crystal & space group & method & principal EFG component V$_{zz}$ at the Ba site [×10²¹ V/m²] & barium electric field gradient (EFG) asymmetry parameter & absolute value of the nuclear quadrupole coupling constant of barium [MHz] & highest zero-field quadrupole resonance frequency of the Ba nuclei [MHz] & principal EFG component V$_{zz}$ at the P site [×10²¹ V/m²] & phosphorus electric field gradient (EFG) asymmetry parameter \\
\hline
PtBaP & P2$_{1}$3 & DFT-r2SCAN & -5.88 & 0.00 & 33.6 & 16.8 & -2.15 & 0.00 \\